{"compound": "YMn2Si2", "space_group": "I4/mmm", "method": "RPA@PBEsol", "remark": "doubtful: it includes the strain energy of another functional's geometry", "E_f [eV/atom]": -0.63}
{"compound": "GaNaSe2", "space_group": "No. 140", "method": "TM", "E_f [eV/atom]": -0.89}